First-principles data

C14H9Cl2NO5 (P-1) was studied in r²SCAN+rVV10, where its cell volume V equals 683.9 Å³, its number of atoms in the cell equals 62 and its volume per atom equals 11.03 Å³.
antiperovskite tetracobalt nitride was studied in SCAN, where its unit-cell volume equals 50.45 Å³ and its number of atoms in the cell equals 5.
PrCuSn2 (Cmcm, No. 63) was studied in DFT (r2SCAN), where its cell volume V equals 382.1 Å³, its number of formula units Z equals 4 and its volume per atom equals 23.88 Å³.
Within PBE+D3(BJ), TlGaSSe (P3m1, No. 156) is found to have a unit cell volume (8 atoms) of 206.4 Å³ and a volume per atom of 25.80 Å³.
Ti3VC2P2 (P-3m1, No. 164) was studied in r²SCAN+D3(BJ), where its unit cell volume equals 191.4 Å³, its number of atoms in the cell equals 16 and its volume per atom equals 11.96 Å³.
Within r²SCAN+D4, TaWTe4 (Pmn21, No. 31) is found to have a unit cell volume (Z = 2) of 315.7 Å³.
Within DFT (r2SCAN), WO3 (Pm) is found to have a volume of the unit cell of 442.7 Å³ and a number of atoms in the cell of 28.
Within DFT (PBEsol), rock-salt YSe (Fm-3m) is found to have a unit cell volume of 184.3 Å³ and a number of formula units Z of 4.
Li4Sr3CaGa3AlN8 (Pm, No. 6) was studied in DFT (r2SCAN), where its unit-cell volume (60 atoms) equals 754.8 Å³.
In2Ga6AsP3Sb4 (Fmm2) was studied in DFT (r2SCAN), where its volume of the conventional unit cell (64 atoms) equals 1673 Å³ and its volume per atom equals 26.14 Å³.
NbMoSe4 (P-6m2, No. 187) was studied in optB88-vdW, where its unit cell volume equals 133.8 Å³ and its number of atoms in the cell equals 6.
HgGa2Se2 (R-3m, No. 166) was studied in DFT-LDA (remark: doubtful: it relaxed to a cell whose proportions differ from the given one's by over 8%), where its cell volume V (hexagonal axes) equals 370.9 Å³ and its number of atoms in the cell equals 15.